TPSS gives orthorhombic MgFePd2 (Pmmm) (remark: not the ground state) a net magnetic moment of 3.50 μB/formula unit.
PBEsol+SOC gives hexagonal Ta3Ti2CN4 (P-6m2) (remark: another spin order may be lower) a total spin moment of 0.57 μB/formula unit.
r2SCAN predicts that tetragonal LaMg2PN4 (I-42m) has a total spin moment of 0.00 μB per formula unit.
r2SCAN predicts that monoclinic Ba2YNpO6 (C2/m) has a magnetic moment of 0.00 μB/formula unit.
r2SCAN gives shandite-type Ni3Tl2S2 (remark: the magnetic order is undecided) a total magnetic moment of 0.39 μB per formula unit.
PBEsol predicts that monoclinic gadolinium orthotantalate (GdTaO4) (P2/c) (remark: other calculations of this phase find no net moment) has a net moment per formula unit of 7.00 μB.
r2SCAN gives UTaB4 (P6/mmm) (remark: the magnetic order is undecided) a total magnetic moment of 0.00 μB/formula unit.
r2SCAN predicts that monoclinic AlTi2O5 (C2/m) (remark: the magnetic order is undecided) has a total spin moment of 1.00 μB/formula unit.